Simulation summary

formula & symmetry & system & theory & remark & result \\
\hline
TiMg₄N₄ & P-1, no. 2 & conduction-band electrons & r2SCAN+SOC & - & peak relaxation-time-normalized power factor at 300 K 3.1 ×10¹⁰ W/(m K² s); peak relaxation-time-normalized power factor at 600 K 8.5 ×10¹⁰ W/(m K² s); peak relaxation-time-normalized power factor at 900 K 15 ×10¹⁰ W/(m K² s) \\
stannite SnBeCu₂S₄ & - & conduction-band electrons & r2SCAN+SOC & The undoped crystal's own electrons and holes change the coefficient by 10 μV/K or more up to 10¹⁸ per cm³ at 600 K and up to 10¹⁹ at 900 K, and the second set's often at heavier doping and lower temperature too. Those values hang on the gap, and on giving electrons and holes the same relaxation time. r2SCAN usually makes a gap too narrow. HSE06 gives these bands a gap of 1.16 eV & peak thermoelectric power factor per relaxation time at 300 K for a thermopower magnitude of 100 μV/K or more 6.3 ×10¹⁰ W/(m K² s) \\
Na2AgAs & Cmcm & electrons & HSE06+SOC & - & peak relaxation-time-normalized power factor at 300 K 7.7 ×10¹⁰ W/(m K² s); peak relaxation-time-normalized power factor at 600 K 26 ×10¹⁰ W/(m K² s); peak relaxation-time-normalized power factor at 900 K 51 ×10¹⁰ W/(m K² s) \\
BiAsO₄ (bismuth arsenate) & P2₁/c, no. 14 & free holes & r2SCAN+SOC & - & peak relaxation-time-normalized power factor at 300 K 14 ×10¹⁰ W/(m K² s); peak relaxation-time-normalized power factor at 600 K 18 ×10¹⁰ W/(m K² s); peak relaxation-time-normalized power factor at 900 K 19 ×10¹⁰ W/(m K² s) \\
SrS₂ (strontium disulfide) & I4/mcm, no. 140 & conduction-band electrons & r2SCAN+SOC & - & peak thermoelectric power factor per relaxation time at 300 K for a thermopower magnitude of 100 μV/K or more 26 ×10¹⁰ W/(m K² s) \\
hexagonal lanthanum hydroxide & - & conduction-band electrons & HSE06+SOC & - & peak relaxation-time-normalized power factor at 300 K 3.2 ×10¹⁰ W/(m K² s); peak relaxation-time-normalized power factor at 600 K 8.4 ×10¹⁰ W/(m K² s); peak relaxation-time-normalized power factor at 900 K 14 ×10¹⁰ W/(m K² s) \\
MoZnBa₂O₆ & Fm-3m, no. 225 & free holes & r2SCAN+SOC & - & peak relaxation-time-normalized power factor at 300 K 64 ×10¹⁰ W/(m K² s); peak relaxation-time-normalized power factor at 600 K 100 ×10¹⁰ W/(m K² s); peak relaxation-time-normalized power factor at 900 K 110 ×10¹⁰ W/(m K² s) \\
monoclinic Cu2GeS3 & Cc & electrons & HSE06+SOC & - & peak thermoelectric power factor per relaxation time at 300 K for a thermopower magnitude of 100 μV/K or more 1.7 ×10¹⁰ W/(m K² s); peak thermoelectric power factor per relaxation time at 600 K for a thermopower magnitude of 100 μV/K or more 19 ×10¹⁰ W/(m K² s) \\
cubic potassium hexafluoroaluminate & - & conduction-band electrons & HSE06+SOC & - & peak relaxation-time-normalized power factor at 300 K 3.1 ×10¹⁰ W/(m K² s); peak relaxation-time-normalized power factor at 600 K 8.7 ×10¹⁰ W/(m K² s); peak relaxation-time-normalized power factor at 900 K 16 ×10¹⁰ W/(m K² s) \\
Sr(N₃)₂ (strontium azide) & Fddd, no. 70 & conduction-band electrons & r2SCAN+SOC & - & peak relaxation-time-normalized power factor at 300 K 4.7 ×10¹⁰ W/(m K² s); peak relaxation-time-normalized power factor at 600 K 12 ×10¹⁰ W/(m K² s); peak relaxation-time-normalized power factor at 900 K 20 ×10¹⁰ W/(m K² s) \\
BiInPd₂Zr₂ & I-42d, no. 122 & free holes & r2SCAN+SOC & The undoped crystal's own electrons and holes change the coefficient by 10 μV/K or more up to 10¹⁹ per cm³ at 600 K and up to 10²⁰ at 900 K, and the second set's often at heavier doping and lower temperature too. Those values, of which some even have their sign reversed, hang on the gap, and on giving electrons and holes the same relaxation time. HSE06 gives these bands a gap of 0.56 eV & peak relaxation-time-normalized power factor at 300 K 12 ×10¹⁰ W/(m K² s); peak relaxation-time-normalized power factor at 600 K 31 ×10¹⁰ W/(m K² s); peak relaxation-time-normalized power factor at 900 K 44 ×10¹⁰ W/(m K² s) \\
MgP₂ & P4₃2₁2, no. 96 & conduction-band electrons & r2SCAN+SOC & - & peak relaxation-time-normalized power factor at 300 K 5.6 ×10¹⁰ W/(m K² s); peak relaxation-time-normalized power factor at 600 K 14 ×10¹⁰ W/(m K² s); peak relaxation-time-normalized power factor at 900 K 24 ×10¹⁰ W/(m K² s) \\